Calculated properties

Ca2BN2Cl (space group Pnma) by r²SCAN → static k value 8.3
Cr2IrAl2B2 (space group Cmmm) by r²SCAN → mean net atomic charge of Cr from Bader analysis 0.50 e, mean net atomic charge of Ir from Bader analysis -2.85 e, mean net atomic charge of Al from Bader analysis 2.13 e, mean net atomic charge of B from Bader analysis -1.20 e
amorphous SiO0.44N1.04 on top of GaN by r2SCAN with hybrid band edges (remark: a learned potential made the glass) → valence band offset (barrier for holes) 0.075 eV
Ti3NiRhIrGa3 (space group P-6) by r²SCAN → mean net atomic charge of Ti from Bader analysis 1.47 e, mean net atomic charge of Ni from Bader analysis -0.86 e, mean net atomic charge of Rh from Bader analysis -1.52 e, mean net atomic charge of Ir from Bader analysis -1.81 e, mean net atomic charge of Ga from Bader analysis -0.07 e
BaPd2Ga (space group R-3m) by r²SCAN → formation energy per atom -0.72 eV/atom
NaLi2RhH6 (space group P-3m1) by r²SCAN → Rh–H nearest-neighbor distance 1.65 Å, Li–H nearest-neighbor distance 1.94 Å, Na–H nearest-neighbor distance 2.32 Å
FePd7 (space group Fm-3m), +0.75% biaxial strain in the (110) plane by PBEsol → theoretical density 11.54 g/cm3, nearest-neighbor distance averaged over all atoms 2.705 Å, shortest Fe–X distance (X in the first shell) 2.705 Å, distance from iron to the furthest atom in its first coordination sphere 2.744 Å, lattice strain perpendicular to the (110) planes -0.679 %
rock-salt SrS (space group Fm-3m) by r2SCAN+rVV10 → bulk modulus divided by modulus of rigidity 1.51, speed of longitudinal sound waves 5.30 km s⁻¹, sound velocity vT (shear mode) 3.15 km s⁻¹, Debye sound velocity vD 3.48 km s⁻¹, Debye temperature TD 345 K, theoretical minimum κL 0.71 W m⁻¹ K⁻¹
ScCoAl2 (space group Cmcm) by r²SCAN → modulus of the cobalt nuclear quadrupole coupling e²Qq/h 15.0 MHz, maximum cobalt nuclear quadrupole resonance (NQR) frequency 3.03 MHz, main component Vzz of the EFG tensor at Al 2.06 ×10²¹ V/m², (Vxx − Vyy)/Vzz at the Al site 0.18, modulus of the aluminum nuclear quadrupole coupling e²Qq/h 7.31 MHz, maximum aluminum nuclear quadrupole resonance (NQR) frequency 2.18 MHz
(110) GaBi2 surface (space group I4/mmm), 13.2 Å thick layer by HSE12s (remark: doubtful: it includes the strain energy of another functional's geometry) → surface energy 0.30 J m-2
Fe2O(PO4) (space group C2/c) by r2SCAN+U → main component Vzz of the EFG tensor at P 0.93 ×10²¹ V/m², (Vxx − Vyy)/Vzz at the P site 0.02
2H-molybdenum ditelluride, neutral tellurium vacancy (VTe), Te-rich conditions by r2SCAN+rVV10 → defect formation energy without geometry optimisation 3.13 eV, net moment change 0.0 Bohr magnetons
SrMgGe2O6 (space group C2/c) by r²SCAN → splitting of the top two valence bands 0.07 eV
AgIn2SbTe2 (space group Cmc21), substitutional tin impurity at the indium site (SnIn) by DD-RSH-CAM → E(+1/0) - E_VBM 0.34 eV, E_CBM - E(+1/0) 0.21 eV, E(0/-1) - E_VBM 0.35 eV, E_CBM - E(0/-1) 0.20 eV
ilmenite-type calcium stannate, holes in the valence band by PBEsol on HSE06 bands (remark: The power factor isn't converged with the carriers' mesh of wavevectors; At their thermal speed the carriers would travel less than 0.5 nm between collisions, so transport in bands, which the calculation assumes, doesn't hold) → energy of the highest-frequency phonon mode 81 meV
Y4AlSe3 (space group Pm-3m) by r²SCAN → elastic stiffness C11 177 GPa, elastic stiffness C12 20.6 GPa, elastic stiffness C44 30.4 GPa